{"formula": "η2-CuAl", "xc": "the RPA on formation and cohesion (on r²SCAN's orbitals)", "ACFDT-RPA formation energy [eV per atom]": -0.21, "RPA cohesive energy [eV per atom]": 3.45, "observed": "formation enthalpy -9.8 kcal/mol (298 K)"}